* tetragonal HfTi<sub>3</sub>Zn<sub>2</sub> [P4/mmm, no. 123]: r²SCAN colour CIELAB (L*) 79, colour CIELAB (a*) 0.00, colour CIELAB (b*) 4, colour CIELAB (C*) 4